First-principles data

Q: What does HSE06 give for Yb on Y's site in amorphous Y2O3 (mean over sites) (remark: this method missed its lab check; a learned potential made the glass)?
A: The -1 → 0 charge transition level above the valence band top, atoms fixed in the relaxed structure of charge state -1 is 3.24 eV and the -1 → 0 charge transition level below the conduction band bottom, atoms fixed in the relaxed structure of charge state -1 is 1.96 eV.

Task: estimate the HSE06 result for a platinum interstitial in non-crystalline HfO<sub>2</sub> (mean over sites) (remark: this method missed its lab check; a learned potential made the glass; often inside a band).
Answer: +3 → +4 charge transition level above the valence band top, atoms fixed in the relaxed structure of charge state +3 -0.37 eV, +3 → +4 charge transition level below the conduction band bottom, atoms fixed in the relaxed structure of charge state +3 5.99 eV, +2 → +3 charge transition level above the valence band top, atoms fixed in the relaxed structure of charge state +2 -0.09 eV and +2 → +3 charge transition level below the conduction band bottom, atoms fixed in the relaxed structure of charge state +2 5.71 eV